Computed values

At the PBEsol level, orthorhombic Ti2W2C3 in Cmmm shows a cell volume V (14 atoms) of 153.7 Å³.
According to r2SCAN, L12 ScAl3 in Pm-3m has a conventional cell volume of 68.20 Å³ and a number of formula units Z of 1.
According to PET-OMat-S (machine-learned potential), tetragonal U2RuGa8 in P4/mmm (remark: not the ground state) has a volume of the conventional unit cell of 206.3 Å³, a number of atoms in the cell of 11 and a volume per atom of 18.76 Å³.
At the HSE12 level, trigonal CaZnTe2 in P-31m shows a unit cell volume of 341.1 Å³ and a number of atoms in the cell of 12.
At the r2SCAN level, rhombohedral Zr3Al4C6 in R-3m shows a cell volume (hexagonal axes) of 475.0 Å³ and a number of atoms in the cell of 39.
According to GFN1-xTB (tight binding), trigonal GaAl2PAs2 in P3m1 has a unit cell volume (6 atoms) of 132.5 Å³ and a volume per atom of 22.09 Å³.
At the PBE+U level, Fe2As in P4/nmm shows a unit-cell volume of 93.18 Å³ and a number of formula units Z of 2.
According to PBEsol, Ba2SO in Pnnm has a unit cell volume (8 atoms) of 212.3 Å³.